First-principles data

compound; symmetry; method; result
CoEr₆Te₂; Amm2; DFT-PBEsol; "volume of the conventional unit cell 438.7 Å³; number of atoms in the cell 18"
Ni₃CoFeCe; P6̄m2; DFT (r2SCAN); "unit cell volume (Z = 1) 82.98 Å³; volume per atom 13.83 Å³"